PBEsol gives zirconium aluminum carbide (Zr10Al9C16) (P63/mmc) a shear modulus of 162 GPa and a Young's modulus of 385 GPa.

r²SCAN gives Rb2PdCl2F4 (I4/mmm) a r2SCAN gap without the coupling of 1.72 eV.

r²SCAN predicts that intermetallic LaAgZnAl2 (I-4m2) (remark: metallic, and in good metals electrons carry most of the heat) has an electronic thermal conductivity by Wiedemann Franz at 300 K of 48 W/(m K), a bulk over shear modulus of 1.88, a longitudinal sound speed of 4.80 km/s, a transverse sound speed of 2.67 km/s, a mean sound speed of 2.98 km/s, a Debye temperature of 322 K and a minimum lattice thermal conductivity of 0.75 W/(m K).

r²SCAN predicts that intermetallic Nb2NiGa3 (P63/mmc) (remark: metallic, and in good metals electrons carry most of the heat) has a bulk over shear modulus of 1.64, a longitudinal sound speed of 6.11 km/s, a transverse sound speed of 3.55 km/s, a mean sound speed of 3.94 km/s, a Debye temperature of 480 K and a minimum lattice thermal conductivity of 1.2 W/(m K).